Simulation summary

With r2SCAN, we obtain for Cr₃TcBe in R3m a unit cell volume (hexagonal axes) of 183.2 Å³ and a number of atoms in the cell of 15.

With rev-vdW-DF2, we obtain for InS in P6̄m2 a unit cell volume of 212.9 Å³, a number of atoms in the cell of 8 and a volume per atom of 26.61 Å³.

Calculations on Mg₂B₂O₅ in P2₁/c with r2SCAN yield a unit cell volume of 342.4 Å³, a number of atoms in the cell of 36 and a volume per atom of 9.510 Å³.

Calculations on Y3RhO7 in C2221 with PBEsol yield a unit cell volume of 557.0 Å³ and a number of formula units Z of 4.

With HISS+SOC, we obtain for Au2GeS3 in Cc a unit cell volume (Z = 4) of 552.8 Å³ and a volume per atom of 23.03 Å³.

Calculations on FeTiMo₁₅S₃₁ in P1 with r2SCAN yield a unit cell volume of 886.1 Å³ and a number of formula units Z of 1.

With r2SCAN, we obtain for CsTi₃O₅ in Cmcm a unit cell volume (36 atoms) of 494.3 Å³.

Calculations on Mg₂Cd₃ZnSe₆ in P4̄m2 with PET-MAD-S 1.6 (machine-learned potential) yield a unit cell volume of 322.3 Å³, a number of formula units Z of 1 and a volume per atom of 26.86 Å³.